Computed values

According to DFT (LDA), B6P in R-3m has a volume of the conventional unit cell (hexagonal axes, 42 atoms) of 355.5 Å³.
According to MACE-MPA-0 (machine-learned potential), monoclinic Pb<sub>2</sub>Rb<sub>2</sub>STe<sub>2</sub> in C2/m has a volume of the conventional unit cell of 607.3 Å³ and a number of atoms in the cell of 14.
At the r2SCAN+rVV10 level, CsNaCeCl6 in P-31c shows a volume of the conventional unit cell (Z = 2) of 642.1 Å³.
At the PET-OMat-S (machine-learned potential) level, monoclinic BaSeS in Cc shows a volume of the conventional unit cell of 391.0 Å³, a number of formula units Z of 4 and a volume per atom of 32.58 Å³.
According to r2SCAN+rVV10, Pu3I3Cl5 in Amm2 has a volume of the conventional unit cell of 814.7 Å³, a number of formula units Z of 2 and a volume per atom of 37.03 Å³.
According to SevenNet-0 (machine-learned potential), ScInAl2O6 in R3 has a volume of the conventional unit cell (hexagonal axes, 30 atoms) of 309.5 Å³.
At the PET-OMat-S (machine-learned potential) level, tetragonal In<sub>5</sub>P<sub>4</sub>Sb in I-4m2 shows a volume of the conventional unit cell (20 atoms) of 565.9 Å³ and a volume per atom of 28.30 Å³.
At the DFT-r2SCAN level, Pr2Ni2I in P63/mmc shows a volume of the conventional unit cell (Z = 2) of 252.6 Å³.
According to PET-OMat-S (machine-learned potential), cubic Be<sub>3</sub>Ni in Pm-3m has a volume of the conventional unit cell (Z = 1) of 33.71 Å³.
At the DFT-HSE06 level, monoclinic TaCsAs<sub>2</sub>O<sub>8</sub> in C2/m shows a volume of the conventional unit cell of 446.8 Å³, a number of atoms in the cell of 24 and a volume per atom of 18.62 Å³.
According to DFT-r2SCAN, tetragonal GaNi<sub>9</sub>Hf<sub>2</sub> in P4/mmm has a volume of the conventional unit cell (12 atoms) of 144.8 Å³.
According to r2SCAN+U, orthorhombic GeMoO<sub>4</sub> in P2<sub>1</sub>2<sub>1</sub>2 has a volume of the conventional unit cell (12 atoms) of 123.7 Å³ and a volume per atom of 10.31 Å³.
According to DFT-PBEsol, ErSc3O6 in Pcca, orthorhombic has a volume of the conventional unit cell of 984.8 Å³, a number of formula units Z of 8 and a volume per atom of 12.31 Å³.
At the DFT-r2SCAN level, hexagonal PtYSb in P6<sub>3</sub>mc shows a volume of the conventional unit cell of 134.8 Å³ and a number of atoms in the cell of 6.
At the r2SCAN+rVV10 level, RbMn4AsS3 in I4mm, tetragonal shows a volume of the conventional unit cell of 387.2 Å³, a number of formula units Z of 2 and a volume per atom of 21.51 Å³.
At the DFT-r2SCAN level, orthorhombic ZnAgCu in Imm2 shows a volume of the conventional unit cell of 84.48 Å³ and a number of formula units Z of 2.
At the DFT-PBEsol level, VNbSiGe in Pmm2 shows a volume of the conventional unit cell (Z = 1) of 59.46 Å³.
According to r2SCAN+rVV10, hexagonal GaZnNi<sub>4</sub>N<sub>2</sub> in P-6m2 has a volume of the conventional unit cell of 82.91 Å³, a number of formula units Z of 1 and a volume per atom of 10.36 Å³.
According to DFT-r2SCAN, Ba3Ga4Si2 in C2/m has a volume of the conventional unit cell (18 atoms) of 494.4 Å³ and a volume per atom of 27.47 Å³.
According to PBE+U, hexagonal Mn<sub>6</sub>SrBa<sub>5</sub>O<sub>18</sub> in P-6m2 has a volume of the conventional unit cell of 399.6 Å³ and a number of atoms in the cell of 30.
According to DFT-PBE, cubic Ru<sub>3</sub>ZrC in Pm-3m has a volume of the conventional unit cell of 68.42 Å³, a number of formula units Z of 1 and a volume per atom of 13.68 Å³.
At the DFT-r2SCAN level, hexagonal BiInPdNi<sub>3</sub> in P-6m2 shows a volume of the conventional unit cell (Z = 1) of 92.85 Å³.
According to r2SCAN+rVV10, tetragonal MnZn<sub>4</sub>Te<sub>4</sub>Se in I-4 has a volume of the conventional unit cell (20 atoms) of 549.0 Å³.
At the DFT-r2SCAN level, hexagonal Au<sub>4</sub>Zr<sub>3</sub>Ge<sub>2</sub> in P-62m shows a volume of the conventional unit cell (Z = 1) of 167.2 Å³.